Computed values

Formula; Space group; System; Theory; Remark; Result; experiment
VTl4Br7; #12; -; r2SCAN+U+rVV10 shifted to the HSE06 gap; -; "calculated onset–gap separation (E_onset − E_gap) 0.23 eV; threshold energy for direct absorption of 10 per micrometer 4.04 eV; direct absorption coefficient at 589 nm 0.93 per μm; ideal solar cell efficiency η (thickness L = 0.5 μm, direct absorption) 21.8 %"; -
AlCuCa; #57; -; r2SCAN meta-GGA; -; bulk modulus B0 61 GPa; -
shirokshinite (Mg2NaKSi4O10F2); -; uniaxial strain ε = -1.5% along [100]; PET-MAD-S 1.6 (machine-learned potential); -; "strain-induced change in total energy 1.697 meV/atom; longitudinal stress in uniaxial tension (+) or compression (−) -3.019 GPa"; -
C10H12O8; P-1; -; r2SCAN+rVV10; -; splitting of the top two valence bands 0.02 eV; -
GaTlF6; #148; (0001) biaxial strain, ε∥ = +3%, ε⊥ = 0; optB88-vdW; doubtful; hole conductivity effective mass (directional harmonic mean) 3.640 m0; -
GaTb4SbS9; #41; geometry: r2SCAN; r2SCANh; 4f levels left out; calculated smallest direct band-gap energy Eg,dir 3.21 eV; band gap = 2.44 eV (orthorhombic)
ZrNiCuGa; F-43m; -; r2SCAN meta-GGA; -; "Zr 4d PDOS at EF (states/eV/Zr atom) 0.57; Ni 3d PDOS at EF (states/eV/Ni atom) 0.39; Cu 3d PDOS at EF (states/eV/Cu atom) 0.14; Ga 4s PDOS at EF (states/eV/Ga atom) 0.010; Ga 4p PDOS at EF (states/eV/Ga atom) 0.22"; -
AgNiPd2O6; C2/m; -; r2SCAN+U; -; "elastic stiffness C11 216 GPa; elastic stiffness C12 67.6 GPa; elastic stiffness C13 35.5 GPa; elastic stiffness C22 245 GPa; elastic stiffness C23 42.5 GPa; elastic stiffness C33 81.6 GPa"; -
TiKRbCl6; #82; -; HSE06 hybrid DFT; doubtful; hole conductivity effective mass (directional harmonic mean) 1.737 m0; -
MnGdCsTe3; #63; -; r2SCAN+rVV10; -; total magnetic moment per atom 0.00 Bohr magnetons per atom; -
ZnRhTi2; #123; -; r2SCAN meta-GGA; -; "absorption cross section per particle volume (C_abs/V) for a small sphere immersed in water, 400 to 700 nm 16 μm²/μm³; absorption cross section per particle volume (C_abs/V) for a small sphere immersed in water, 700 to 1350 nm 5.3 μm²/μm³"; -
LaInGeS4; P21; -; r2SCAN+rVV10 shifted to the HSE06 gap; -; "nb(589 nm) 2.66; refractive index at 589 nm in a direction 32° from the a axis 2.73; principal refractive index at 589 nm (axis inclined 14° to c) 2.94"; -
amorphous Ga2O3; -; interstitial Mg, mean over sites; HSE06 hybrid DFT; "this method missed its lab check; a learned potential made the glass; only 1 of 6 sites gave a value"; "vertical charge transition level above the VBM, charge +1 to +2 2.03 eV; vertical transition level (+1 → +2), depth below the conduction band minimum 1.84 eV"; -
Bi2TeSeBr2; #156; -; r2SCAN+rVV10 shifted to the HSE06 gap; -; "calculated onset–gap separation (E_onset − E_gap) 0.10 eV; threshold energy for direct absorption of 10 per micrometer 2.65 eV; direct absorption coefficient at 589 nm 1.2 per μm; ideal solar cell efficiency η (thickness L = 0.5 μm, direct absorption) 23.6 %"; -
AuPbLiSe2; #13; -; r2SCAN+rVV10; -; "m*_DOS (electrons) 0.34 m0; Nc at 300 K 5e+18 per cm³; energy of the next conduction band above the lowest one 0.44 eV; effective mass of holes 0.46 m0; mh* (DOS) 0.50 m0; NV (300 K) 9e+18 per cm³"; -
Ga2Te2Se; #9; electrons as charge carriers; r2SCAN with spin–orbit coupling; -; "Seebeck coefficient at 900 K and a carrier concentration of 1e+18 cm⁻³ -688 μV K⁻¹; Seebeck coefficient at 900 K and a carrier concentration of 1e+19 cm⁻³ -492 μV K⁻¹; Seebeck coefficient at 900 K and a carrier concentration of 1e+20 cm⁻³ -306 μV K⁻¹; Seebeck coefficient at 900 K and a carrier concentration of 1e+21 cm⁻³ -148 μV K⁻¹"; -
Sn2Mg2AsP3; #5; -; r2SCAN with spin–orbit coupling; -; intrinsic carrier concentration at 900 K 2.5e+15 per cm³; -
X1-Lu2SiO5; -; interstitial Cu; r2SCAN, against HSE06's band edges; -; "donor ionization energy 1.48 eV; acceptor level position above Ev 4.87 eV; deepest defect level measured from the nearest band edge 1.80 eV"; -
Bi5La8As; #82; -; r2SCAN+rVV10; -; "electric field gradient Vzz at As 8.13 ×10²¹ V/m²; EFG asymmetry (As) 0.00; unsigned quadrupole coupling constant (QCC) of As 61.1 MHz; position of the highest-frequency peak in the arsenic NQR spectrum 30.6 MHz"; -
SnRaK2Te4; #121; -; r2SCAN+rVV10; -; "shear modulus G 6.2 GPa; Young's modulus 16.8 GPa; Poisson's ratio 0.36; crystal density 5.13 g/cm³; bulk modulus (K) 20.3 GPa; A^U 3.9"; -
MgBiO3; #62; electrons as charge carriers; r2SCAN with spin–orbit coupling; The undoped crystal's own electrons and holes change the coefficient by 10 μV/K or more up to 10²¹ per cm³ at 300 K, up to 10²¹ at 600 K and up to 10²¹ at 900 K, and the second set's often at heavier doping and lower temperature too. Those values, of which some even have their sign reversed, hang on the overlap, and on giving electrons and holes the same relaxation time. r2SCAN can close a real gap. HSE06 gives these bands no gap; "maximum power factor divided by relaxation time at 300 K 8.0 ×10¹⁰ W/(m K² s); maximum power factor divided by relaxation time at 600 K 2.3 ×10¹⁰ W/(m K² s); maximum power factor divided by relaxation time at 900 K 0.20 ×10¹⁰ W/(m K² s)"; -
Pd5Fe; #65; (110) facet, top layer half a plane of Fe, then Pd; r2SCAN meta-GGA; -; Δz of surface Fe (positive away from the slab center) -0.38 Å; -
RhLaO3; #74; -; r2SCAN meta-GGA; -; "average La Bader charge 2.15 e; average Rh Bader charge 1.34 e; average O Bader charge -1.16 e"; -
C2H8Fe2N8O7S4; P-1; -; r2SCAN+rVV10; -; "minimum nitrogen–hydrogen bond distance d_min 1.01 Å; minimum oxygen–nitrogen bond distance d_min 1.15 Å; minimum carbon–nitrogen bond distance d_min 1.32 Å; minimum oxygen–sulfur bond distance d_min 1.45 Å; minimum iron–nitrogen bond distance d_min 1.65 Å; minimum carbon–sulfur bond distance d_min 1.73 Å"; -